Simulation summary

Within r2SCAN+U+rVV10, ScSiF7 (Imma) is found to have a volume of the unit cell of 467.3 Å³ and a number of formula units Z of 4.

Within r2SCAN, TaMnCo$_4$ (P3m1) is found to have a volume of the unit cell (6 atoms) of 74.64 Å³ and a volume per atom of 12.44 Å³.

Hf4WCN4 (I4mm, no. 107) was studied in MACE-MPA-0 (machine-learned potential), where its volume of the unit cell (Z = 2) equals 230.5 Å³.

Ni$_6$Al$_7$ (R-3m) was studied in r2SCAN, where its volume of the unit cell (hexagonal axes, Z = 3) equals 484.4 Å³.

Ca2TiNbO6 (P4/mmm) was studied in SevenNet-l3i5 (machine-learned potential), where its volume of the unit cell equals 125.8 Å³ and its number of formula units Z equals 1.

chalcopyrite-type ZnSnP$_2$ was studied in HSE06, where its volume of the unit cell (Z = 4) equals 364.5 Å³ and its volume per atom equals 22.78 Å³.

Within r2SCAN, TaPtGe (Pnma) is found to have a volume of the unit cell (Z = 4) of 191.9 Å³.

Within r2SCAN, Ti$_2$Mo$_2$ZnC$_3$ (P6$_3$/mmc) is found to have a volume of the unit cell (16 atoms) of 185.0 Å³ and a volume per atom of 11.56 Å³.

Mn$_3$F$_8$ (C2/m) was studied in r2SCAN+U, where its volume of the unit cell (22 atoms) equals 295.2 Å³ and its volume per atom equals 13.42 Å³.

Within r2SCAN, InGeO$_3$ (P-31m) is found to have a volume of the unit cell (10 atoms) of 146.3 Å³.

Within r2SCAN, BeSiAsP (Cc) is found to have a volume of the unit cell of 284.2 Å³ and a number of formula units Z of 4.

YZrRh (Pnma) was studied in PBEsol, where its volume of the unit cell (12 atoms) equals 259.4 Å³.

Within PET-OMat-S (machine-learned potential), PrRhNiSnSb (P4/nmm) is found to have a volume of the unit cell of 206.0 Å³ and a number of atoms in the cell of 10.

Within MACE-MPA-0 (machine-learned potential), Sc4RhCo3 (P4/mmm) is found to have a volume of the unit cell of 125.3 Å³ and a number of formula units Z of 1.

Within SCAN, L12-ordered Mn$_3$Ir is found to have a volume of the unit cell (Z = 1) of 54.00 Å³.

Within SevenNet-0 (machine-learned potential), YPt$_2$Ga$_2$ (P4/nmm) is found to have a volume of the unit cell (Z = 2) of 187.5 Å³ and a volume per atom of 18.75 Å³.

Within PET-OMAD-S+D3(BJ) (machine-learned potential), Cs$_2$Ni$_3$P$_2$I$_2$ (Fmm2) (remark: doubtful: it relaxed to a cell whose proportions differ from the given one's by over 8%) is found to have a volume of the unit cell of 914.9 Å³ and a number of formula units Z of 4.

Within r2SCAN+rVV10, NaBiO$_2$ (C2/c) is found to have a volume of the unit cell of 241.9 Å³, a number of formula units Z of 4 and a volume per atom of 15.12 Å³.

Within rev-vdW-DF2, ScInS$_3$ (P2$_1$/m) is found to have a volume of the unit cell (10 atoms) of 242.8 Å³.

Within PET-OMat-S (machine-learned potential), Pt$_2$Ni$_2$AgRu$_3$ (Amm2) is found to have a volume of the unit cell (16 atoms) of 224.4 Å³ and a volume per atom of 14.02 Å³.

half-Heusler TiPtGe (F-43m) was studied in PBEsol, where its volume of the unit cell (12 atoms) equals 207.5 Å³ and its volume per atom equals 17.29 Å³.

ordered MnSb$_{0.5}$As$_{0.5}$ (P-6m2) was studied in SevenNet-l3i5 (machine-learned potential), where its volume of the unit cell equals 72.17 Å³ and its number of atoms in the cell equals 4.

Within HSE06, HfPd$_9$Sn$_2$ (P4/mmm) is found to have a volume of the unit cell of 191.0 Å³, a number of formula units Z of 1 and a volume per atom of 15.92 Å³.

Within PET-OMat-S (machine-learned potential), Si$_2$CSn (Pmm2) is found to have a volume of the unit cell (4 atoms) of 71.55 Å³.